a-Y₀.₆₃Sc₀.₂₁Zr₀.₀₉Hf₀.₀₇O₁.₀₅₃N₀.₃₅₁ by r2SCAN+rVV10 (remark: a learned potential made the glass) -> vibrational entropy at 300 K 2.49 k_B per atom, zero-point energy 61.8 meV/atom
amorphous 74SnO₂-26SiO₂ (mol%) by r2SCAN+rVV10 (remark: a learned potential made the glass) -> vibrational entropy at 300 K 2.21 k_B per atom, zero-point energy 77.9 meV/atom
a-C₈₀B₁₅Si₅ (2.995 g/cm3) by r2SCAN+rVV10 (remark: a learned potential made the glass) -> vibrational entropy at 300 K 0.601 k_B per atom, zero-point energy 153 meV/atom
amorphous 85.1HfO₂-6.4Lu₂O₃-8.5TiO₂ (mol%) by r2SCAN+rVV10 (remark: a learned potential made the glass) -> vibrational entropy at 300 K 2.45 k_B per atom, zero-point energy 67.3 meV/atom